First-principles data

We ran EAM (force field) on Zr4W (I4/m) and found that its elastic constant C11 is 164.2 GPa, its elastic constant C12 is 52.68 GPa, its elastic constant C13 is 112.1 GPa, its elastic constant C33 is 178.5 GPa and its elastic constant C44 is 75.74 GPa.
We ran PET-OMAD-S (machine-learned potential) on Ba2GaSn6 (Fm-3m) and found that its elastic constant C11 is 48.03 GPa, its elastic constant C12 is 31.62 GPa and its elastic constant C44 is -0.22 GPa.
We ran PET-OMat-S (machine-learned potential) on AuCuGaAl (F-43m) (remark: doubtful: the cell is unstable against strain in DFT) and found that its elastic constant C11 is 71.82 GPa, its elastic constant C12 is 106.7 GPa and its elastic constant C44 is -14.18 GPa.
When YVSe4 (I41/amd) is calculated with PET-OMAD-S (machine-learned potential), the elastic constant C11 is 86.42 GPa, the elastic constant C12 is 21.19 GPa, the elastic constant C13 is 36.09 GPa, the elastic constant C33 is 96.02 GPa and the elastic constant C44 is 16.26 GPa.
When paraelectric SbSI is calculated with optB88-vdW, the elastic constant C11 is 30.4 GPa and the elastic constant C13 is 10.4 GPa.